Calculated properties

crystal, space group, functional, remark, net magnetic moment per formula unit [μB]
NaScSe2, R-3m, HSE06+D3, -, 0.00
RuCu₇, Fm3̄m, DFT (r2SCAN), -, 0.00
YMn₂Hg, R3m, PBEsol+SOC, "doubtful: a missing or small moment may come from starting with too little spin, or none", 0.01
Hf₅W₃O₁₉, P1̄, DFT (r2SCAN), -, 0.00
Y₃Ni₂C₄I, Amm2, DFT (r2SCAN), -, 0.00
Mn₁₀FeNiCo₈, I4/mmm, DFT (r2SCAN), doubtful; another spin order may be lower, 40.32
Li₂NiTeO₆, P3̄1c, r2SCAN+rVV10, -, 0.00
Mg₂TiO₄, P4₁22, DFT (PBEsol), -, 0.00